Calculated properties

Ge5O(AsO4)6 (space group R-3) by r²SCAN -> bulk elastic modulus 64 GPa
NaB2NbO6 (space group R-3) by GGA-PBEsol -> total (electronic + ionic) dielectric constant 13.6
Cu3Ag (space group Pmm2) by GGA-PBEsol -> bulk elastic modulus 149 GPa
Cu2SiSe3 (space group Cc) by r²SCAN -> r2SCAN-BTE κl ∥ a at 300 K 3.56 W/(m K), b-axis κl at T = 300 K obtained by solving the BTE with the r²SCAN functional 3.61 W/(m K), lattice contribution to the c-axis thermal conductivity at 300 K from Boltzmann transport theory at the r2SCAN level 3.79 W/(m K), phonon mean-free-path at a normalised accumulated thermal conductivity of 0.5 at 300 K (Peierls–Boltzmann equation, r²SCAN) 139.5 nm, average lattice thermal conductivity κL at 300 K without isotope scattering (Boltzmann transport equation, r2SCAN) 3.63 W/(m K), r2SCAN BTE 4ph share of heat-carrying phonon scattering at T = 300 K 13.5 %
Ca2Ag3AsO6 (space group C2/m), p-type conduction by r2SCAN + spin-orbit coupling -> Seebeck coefficient at 300 K and a carrier concentration of 1e+18 cm⁻³ 599 μV K⁻¹, Seebeck coefficient at 300 K and a carrier concentration of 1e+19 cm⁻³ 401 μV K⁻¹, Seebeck coefficient at 300 K and a carrier concentration of 1e+20 cm⁻³ 213 μV K⁻¹, Seebeck coefficient at 300 K and a carrier concentration of 1e+21 cm⁻³ 92 μV K⁻¹
Y4AgBiS8 (space group R3m), at T = 600 K by r2SCAN+rVV10 -> 50% thermal conductivity accumulation frequency at 100 nm grain size 34 cm-1, 90% thermal conductivity accumulation frequency at 100 nm grain size 145 cm-1
PtAg5Zn6 (space group Immm) by r²SCAN -> N(EF) including spin-orbit coupling 0.25 per eV per atom
ordered Bi2S0.5Se0.5Te2 (space group Pm) by r2SCAN+D3(BJ) -> lowest optical phonon frequency at Γ (imaginary shown as negative) 34.64 cm-1
tetragonal CuAl2(101) grown on orthorhombic SrSn(001) by r2SCAN+rVV10 -> W_sep 1.51 J m⁻², d_min (film–substrate) 2.58 Å, work function difference (CuAl2 minus SrSn) 1.25 eV
Nb2Co3Ru3 (space group Pmmm) by r²SCAN -> electronic DOS at the Fermi energy 0.83 per eV per atom
hexagonal Cr2AlC(0001) grown on trigonal La2O2Se(01-11) by r2SCAN+rVV10 (remark: this method failed a lab check: work of separation) -> W_sep 1.71 J m⁻²
monoclinic ZnWO4, uniaxial [010] strain of -2% by r²SCAN -> calculated minimum direct band gap 3.352 eV
MgVP2O7 (space group C2) by r2SCAN+U -> hull distance 19 meV/atom, calculated density 3.44 g cm⁻³
Be2SnGeP4 (space group I-4), Al on Sn's site by HSE -> trap level Et − Ev (0/-) 0.04 eV, trap depth Ec − Et (0/-) 1.59 eV
V2TcO7 (space group Pa-3) by HSE -> calculated electronic band gap 1.87 eV
La3NiPt3 (space group Imm2) by r²SCAN -> bare plasma frequency ωpl 3.23 eV, √⟨v_F²⟩ 3.55 ×10⁵ m/s, ρ0 × λ 18.5 ×10⁻¹⁶ Ω m², minimum plasma energy ħω_p 2.17 eV, highest plasma frequency ωp in any direction 3.67 eV, product of resistivity and electron mean free path along the most favourable axis 15.0 ×10⁻¹⁶ Ω m²
Mg2InSbN4(110) (space group Pmn21) by r²SCAN -> surface energy 1.42 J m⁻²
Cd(HF)(AsF6)2 (space group P21/c) by r²SCAN -> ΔEf -2.26 eV per atom
SrY2Rh9 (space group R-3m) by r²SCAN -> bare plasma frequency ωpl 3.55 eV, √⟨v_F²⟩ 2.98 ×10⁵ m/s, ρ0 × λ 12.8 ×10⁻¹⁶ Ω m², minimum plasma energy ħω_p 3.05 eV, highest plasma frequency ωp in any direction 3.78 eV, product of resistivity and electron mean free path along the most favourable axis 12.1 ×10⁻¹⁶ Ω m²
Pd2VSe6 (space group C2/m) by r2SCAN+rVV10 -> saturation magnetization 0.10 T, spin polarization at the Fermi level 57 %
paramontroseite VO2, biaxial ε∥ = -2.4%, (010) plane by MACE-MPA-0 (machine-learned potential) (remark: doubtful: it relaxed to a cell whose proportions differ from the given one's by over 8%) -> energy relative to the unstrained structure 8.598 meV/atom, half-trace of the in-plane stress tensor (compression negative) -5.016 GPa
Zr3Pd4Si4 (space group Immm) by r²SCAN -> ΔEf -0.94 eV per atom
Pu2PCl2 (space group R-3m) by r2SCAN+rVV10 -> N(EF) including spin-orbit coupling 0.67 per eV per atom
ScTi2N2(10-1) (space group C2/m) by r²SCAN -> vacuum work function 3.29 eV